Computed values

SrCu3Sn4O12 (Im-3), temperature: 300
functional: Boltzmann equation in PBEsol
mean relative phonon linewidth at room temperature (BTE, PBEsol): 1.39 %
fraction of lattice thermal conductivity due to wave-like tunneling at room temperature from the Boltzmann transport equation with PBEsol: 4.76 %